First-principles data

PET-OMat-S (machine-learned potential) predicts that TiMnSi2 (space group Pmn21) has a cell volume of 106.0 Å³ and a number of atoms in the cell of 8.

r2SCAN+rVV10 gives Ta$_3$Mo$_5$ (space group Imm2) a unit cell volume (Z = 2) of 260.2 Å³ and a volume per atom of 16.26 Å³.

RPBE predicts that cubic RbPbI$_3$ (space group Pm$\bar{3}$m) has a cell volume (Z = 1) of 278.1 Å³.

r2SCAN+rVV10 gives BiMnO(AsO$_4$) (space group P$\bar{1}$) a volume of the unit cell of 216.6 Å³, a number of atoms in the cell of 16 and a volume per atom of 13.54 Å³.

revPBE+D3 predicts that Tl4Nb2S11 (space group P-1) (remark: D3 may have made this false; it relaxed far from the starting structure) has a volume of the unit cell (Z = 2) of 945.5 Å³.

r2SCAN meta-GGA predicts that TiCoH$_4$ (space group I4$_1$/amd) has a volume of the conventional unit cell (24 atoms) of 155.0 Å³.

HSE06 hybrid DFT predicts that Li$_2$SOH$_2$ (space group Pmn2$_1$) has a cell volume (12 atoms) of 133.3 Å³ and a volume per atom of 11.11 Å³.

r2SCAN meta-GGA gives Sr$_2$Co$_2$GaGe (space group P4mm) (remark: doubtful: it relaxed to a cell whose proportions differ from the given one's by over 8%) a cell volume of 144.9 Å³ and a number of formula units Z of 1.

PET-OMat-S (machine-learned potential) gives PbZrO$_3$ (space group Amm2) a unit cell volume of 149.9 Å³, a number of formula units Z of 2 and a volume per atom of 14.99 Å³.

optB88-vdW predicts that AuAgMg$_2$ (space group Fm$\bar{3}$m) has a conventional cell volume (Z = 4) of 292.4 Å³ and a volume per atom of 18.28 Å³.

r2SCANh gives Mg$_7$Hg$_4$Zn$_4$GeS$_{16}$ (space group I$\bar{4}$) a conventional cell volume (Z = 2) of 1460 Å³.

r2SCAN meta-GGA gives Ca5Al2 (space group R-3m) a volume of the conventional unit cell (hexagonal axes) of 675.4 Å³ and a number of atoms in the cell of 21.